Calculations on Ag4CdLa2Mg (space group P4/mmm) with optB88-vdW yield a unit cell volume (8 atoms) of 187.0 Å³.

With r²SCAN, we obtain for As2Sc3Se (space group P-3m1) a conventional cell volume (6 atoms) of 123.6 Å³.

Calculations on Ni2In-type calcium difluoride (space group P63/mmc) with r²SCAN yield a unit cell volume (Z = 2) of 72.06 Å³.

Calculations on AlTaO4 (space group C2/m) with MACE-MPA-0 (machine-learned potential) yield a unit cell volume of 292.6 Å³ and a number of formula units Z of 4.

With r²SCAN+rVV10, we obtain for BaTaN2 (space group P4/nmm) a volume of the conventional unit cell (Z = 2) of 135.4 Å³.

With PBEsol, we obtain for B3GaN2P2 (space group P3m1) a unit cell volume (Z = 1) of 81.19 Å³.

Calculations on MnS (space group P63/mmc) with PET-OMat-S (machine-learned potential) (remark: not the ground state) yield a unit cell volume (4 atoms) of 60.39 Å³.

With r²SCAN, we obtain for NbO2Sr (space group I4/mmm) a unit cell volume of 2424 Å³ and a number of atoms in the cell of 160.

Calculations on Mg4As2O (space group I4/mmm) with r²SCAN yield a unit cell volume of 230.3 Å³ and a number of atoms in the cell of 14.

Calculations on Ti2CH2 (space group P-3m1) with r²SCAN+D4 yield a unit cell volume of 41.15 Å³ and a number of formula units Z of 1.

With OFR2, we obtain for Cu2InGaSe4 (space group I-4) a unit cell volume (16 atoms) of 389.0 Å³ and a volume per atom of 24.31 Å³.

Calculations on TlCuF5 (space group C2/c) with r²SCAN+rVV10 yield a cell volume V of 380.8 Å³ and a number of formula units Z of 4.

Calculations on Pb3CdTe4 (space group Imma) with PET-OMat-S (machine-learned potential) yield a volume of the unit cell (Z = 4) of 1085 Å³ and a volume per atom of 33.91 Å³.

Calculations on HfZrSbAs (space group P63mc) with mBEEF yield a unit cell volume (8 atoms) of 170.8 Å³ and a volume per atom of 21.35 Å³.

Calculations on goethite (HFeO2) (space group Pnma) with CHGNet 0.3.0 (machine-learned potential) (remark: not the ground state) yield a conventional cell volume (Z = 4) of 143.1 Å³.

Calculations on CeO4Th (space group P4/mmm) with r²SCAN yield a conventional cell volume (Z = 1) of 84.24 Å³.